Calculated properties

Cu<sub>2</sub>MgF<sub>6</sub> in Pnnm by r2SCAN meta-GGA => mean force-constant self-term for Cu 234 N/m, mean force-constant self-term for Mg 188 N/m, mean force-constant self-term for F 122 N/m
TaS3 in P21/m by r2SCAN+rVV10 => mean force-constant self-term for Ta 299 N/m, mean force-constant self-term for S 158 N/m
ilmenite sodium metabismuthate by r2SCAN meta-GGA => mean force-constant self-term for Na 49 N/m, mean force-constant self-term for Bi 454 N/m, mean force-constant self-term for O 173 N/m
LaInO3 in P63cm by r2SCAN meta-GGA => mean force-constant self-term for La 205 N/m, mean force-constant self-term for In 254 N/m, mean force-constant self-term for O 147 N/m